{"formula": "Ta2VS2Se4", "sg": "P3m1", "xc": "mBEEF", "remark": "doubtful: the cells may be in different spin or electronic states, so their differences needn't come from the stated change; another spin order may be lower", "total magnetic moment [μB/formula unit]": 1.06}
{"formula": "Mg2WMoN4", "sg": "P-6m2", "xc": "r²SCAN", "magnetic moment [μB per formula unit]": 0.00}